crystal & space group & case & method & result & experiment \\
\hline
MgSc2S4 & C2/m & temperature: 300 & Boltzmann equation in PET-MAD, on a structure that the potential relaxed and DFT didn't & κ$_C$/(κ$_P$ + κ$_C$) at 300 K (phonon BTE, ML potential) 9 %; fractional four-phonon scattering rate Γ$_4$/Γ$_{tot}$ of heat-carrying phonons at 300 K from the Boltzmann transport equation (BTE) using an ML interatomic potential 7 %; cutoff MFP giving half of the total lattice thermal conductivity at 300 K by the BTE with a machine-learned force field 15.8 nm & - \\
AuGaAl & R-3m & (11-20) surface, 6.4 Å film & GGA-PBEsol & average nearest-neighbour interatomic distance 2.605 Å; height difference between the highest and lowest nuclei in the film 4.497 Å; separation of the closest pair of atoms 2.578 Å & - \\
rhombohedral copper nickel manganese oxide CuNiMn$_2$O$_6$ & R3, #146 & - & r2SCAN+U & site magnetic moment (max.) 2.60 μB; saturation magnetic polarisation J$_s$ 0.37 T; E(lowest non-FM order) − E(FM) -92 meV per magnetic atom & - \\
hexagonal tungsten carbide & - & +3% biaxial strain in the (0001) plane, other dimensions held & GGA-PBEsol & lowest zone-center optical phonon frequency (negative if imaginary) 531.3 1/cm; 300 K lattice-scattering resistivity in the basal plane 13.05 μΩ cm; phonon contribution to the c-axis resistivity at 300 K 18.51 μΩ cm; EPC constant λ 0.171; conduction-electron mean free path at 300 K 19.13 nm & unstrained WC (P-6m2): resistivity = 19 μΩ cm \\
chalcopyrite Ga$_2$PAs & - & - & LDA & atomic volume 21 Å^3/atom & - \\
Ir3O6(O2) & P2/m & - & r2SCAN, for the best-conducting or the mean polarisation & energy of the lowest-lying plasmon mode for the most conducting or the mean polarization 10.91 eV & - \\
LaYRu4Si4 & Cmmm & - & PET-OMAD-S (machine-learned potential) & formation energy -0.9 eV atom⁻¹ & - \\
TaB & I41/amd & - & GGA-PBEsol & αK_T (PBEsol, 300 K) 4.47 MPa/K; magnitude of the PBEsol mean coefficient of linear thermal expansion α$_L$ at 300 K 5.0 ppm/K & - \\
GaBAsSb & R3m & +1.6% biaxial strain in the (0001) plane & GGA-PBEsol & atomic volume 21 Å^3/atom & - \\
AlGa3O6 & R3 & - & PBE+D3 & m$_e$* 0.27 m_0 & - \\
Y3CH2Cl2 & P3m1 & - & GGA-PBE & net magnetic moment μ 0.0 μ_B/atom & - \\
hexagonal Cu$_3$Ni intermetallic & P$\bar{6}$m2, #187 & - & PET-OMAD-S (machine-learned potential) & C$_{44}$ 49.34 GPa; Hill-averaged Poisson ratio 0.336; v$_L$ (polycrystal) 5.159 km/s; transverse acoustic velocity v$_T$ in polycrystalline form 2.563 km/s; Debye temperature from elastic constants 384.7 K & - \\